{"formula": "orthorhombic MnCrO4", "sg": "Cmcm", "case": "T/K = 300", "xc": "r2SCAN+U", "50% quantile of the κ_L-weighted phonon frequency distribution for a 100 nm grain size [1/cm]": 90, "90% quantile of the κ_L-weighted phonon frequency distribution for a 100 nm grain size [1/cm]": 190}
{"formula": "orthorhombic YAlTiO5", "sg": "Pbam", "case": "T/K = 300", "xc": "r2SCAN", "50% quantile of the κ_L-weighted phonon frequency distribution for a 100 nm grain size [1/cm]": 98, "90% quantile of the κ_L-weighted phonon frequency distribution for a 100 nm grain size [1/cm]": 370}
{"formula": "monoclinic LaEuI4", "sg": "C2/c", "case": "T/K = 300", "xc": "r2SCAN+rVV10", "50% quantile of the κ_L-weighted phonon frequency distribution for a 100 nm grain size [1/cm]": 31, "90% quantile of the κ_L-weighted phonon frequency distribution for a 100 nm grain size [1/cm]": 87}
{"formula": "orthorhombic Pt2AlCrO8", "sg": "Immm", "case": "T/K = 300", "xc": "r2SCAN", "50% quantile of the κ_L-weighted phonon frequency distribution for a 100 nm grain size [1/cm]": 138, "90% quantile of the κ_L-weighted phonon frequency distribution for a 100 nm grain size [1/cm]": 264}
{"formula": "SrAl2Sb2O7", "sg": "R32", "case": "at 600 K", "xc": "r2SCAN", "50% quantile of the κ_L-weighted phonon frequency distribution for a 100 nm grain size [1/cm]": 58, "90% quantile of the κ_L-weighted phonon frequency distribution for a 100 nm grain size [1/cm]": 229}
{"formula": "Ba2YS3", "sg": "C2/m", "case": "at 600 K", "xc": "r2SCAN+rVV10", "50% quantile of the κ_L-weighted phonon frequency distribution for a 100 nm grain size [1/cm]": 55, "90% quantile of the κ_L-weighted phonon frequency distribution for a 100 nm grain size [1/cm]": 91}
{"formula": "cubic CaIn2O4", "sg": "Fd-3m", "case": "T/K = 600", "xc": "r2SCAN", "50% quantile of the κ_L-weighted phonon frequency distribution for a 100 nm grain size [1/cm]": 70, "90% quantile of the κ_L-weighted phonon frequency distribution for a 100 nm grain size [1/cm]": 208}
{"formula": "MgNiFe4O8", "sg": "C2/m", "case": "at 300 K", "xc": "r2SCAN+U", "50% quantile of the κ_L-weighted phonon frequency distribution for a 100 nm grain size [1/cm]": 113, "90% quantile of the κ_L-weighted phonon frequency distribution for a 100 nm grain size [1/cm]": 266}
{"formula": "monoclinic Ca2ScTaO6", "sg": "P21/m", "case": "T/K = 600", "xc": "r2SCAN", "50% quantile of the κ_L-weighted phonon frequency distribution for a 100 nm grain size [1/cm]": 84, "90% quantile of the κ_L-weighted phonon frequency distribution for a 100 nm grain size [1/cm]": 360}
{"formula": "Sr2La2O5", "sg": "Cmce", "case": "at 300 K", "xc": "r2SCAN", "50% quantile of the κ_L-weighted phonon frequency distribution for a 100 nm grain size [1/cm]": 71, "90% quantile of the κ_L-weighted phonon frequency distribution for a 100 nm grain size [1/cm]": 326}
{"formula": "orthorhombic Lu3AlO6", "sg": "Cmc21", "case": "T/K = 300", "xc": "r2SCAN", "50% quantile of the κ_L-weighted phonon frequency distribution for a 100 nm grain size [1/cm]": 67, "90% quantile of the κ_L-weighted phonon frequency distribution for a 100 nm grain size [1/cm]": 287}
{"formula": "orthorhombic VRhAs", "sg": "Pnma", "case": "T/K = 600", "xc": "r2SCAN", "50% quantile of the κ_L-weighted phonon frequency distribution for a 100 nm grain size [1/cm]": 85, "90% quantile of the κ_L-weighted phonon frequency distribution for a 100 nm grain size [1/cm]": 174}
{"formula": "CrVO4-type TiPO4", "case": "T/K = 300", "xc": "r2SCAN+U", "50% quantile of the κ_L-weighted phonon frequency distribution for a 100 nm grain size [1/cm]": 130, "90% quantile of the κ_L-weighted phonon frequency distribution for a 100 nm grain size [1/cm]": 282}
{"formula": "monoclinic SrCrO4", "sg": "P21/c", "case": "T/K = 300", "xc": "r2SCAN", "50% quantile of the κ_L-weighted phonon frequency distribution for a 100 nm grain size [1/cm]": 53, "90% quantile of the κ_L-weighted phonon frequency distribution for a 100 nm grain size [1/cm]": 171}
{"formula": "tetragonal KCoO2", "sg": "P4/nmm", "case": "T/K = 600", "xc": "r2SCAN+U", "50% quantile of the κ_L-weighted phonon frequency distribution for a 100 nm grain size [1/cm]": 88, "90% quantile of the κ_L-weighted phonon frequency distribution for a 100 nm grain size [1/cm]": 388}
{"formula": "hexagonal Zn2Sn3O8", "sg": "P63mc", "case": "T/K = 300", "xc": "r2SCAN", "50% quantile of the κ_L-weighted phonon frequency distribution for a 100 nm grain size [1/cm]": 66, "90% quantile of the κ_L-weighted phonon frequency distribution for a 100 nm grain size [1/cm]": 201}